Computed values

Within r2SCAN+rVV10, a film of Co2MnSi(111) on CaMg2As2(0001) is found to have a minimum interfacial distance of 2.34 Å and an interface dipole barrier of 1.03 eV.